With r2SCAN+rVV10, we obtain for the (10-10) surface of hexagonal BaZrSe3 (space group P63/mmc) a surface formation energy of 0.3 J/m².

Calculations on the AlKH₄P₄O₁₄ (1̄22) surface (space group P1̄) (top layer H (out of HPO), then HO₂ (out of HPO₆), HPO, PO₄ (out of HPO₆), KAl, HPO₆, PO (out of HPO) and HPO, from the bulk band edges) with r2SCAN+rVV10 yield an E_vac − E_CBM of 0.6 eV.

Calculations on WYN₃ (space group Cmcm) with r2SCAN yield a modulus of rigidity of 77.3 GPa, a Young's modulus (Y) of 199 GPa, a Poisson's ratio σ of 0.29, a density ρ of 7.67 g/cm³, a bulk modulus of 152 GPa and a universal anisotropy of 0.44.

With HSE06, we obtain for MgFrF₃ (space group Pm3̄m) a V/N of 16 Å³ per atom.